First-principles data

Au2CdAt4 (space group No. 121)
functional: r2SCAN+rVV10
electron effective mass mn* (density of states): 0.064 m_e
300 K effective density of conduction-band states NC: 4e+17 per cm³
energy distance from the lowest conduction band to the next: 1.91 eV
hole mass: 0.67 m_e
mh* (DOS): 1.2 m_e
effective DOS Nv (T = 300 K): 3.1e+19 per cm³

Sc10Sb3Te3 (space group No. 189)
functional: DFT-r2SCAN
electron occupation of the 3d subshell per scandium atom: 2.1
occupied Sc 3d band centre relative to EF: -1.73 eV
electron occupation of the 5s subshell per antimony atom: 1.5
occupied Sb 5s band centre relative to EF: -10.34 eV
electron occupation of the 5p subshell per antimony atom: 4.0
occupied Sb 5p band centre relative to EF: -3.51 eV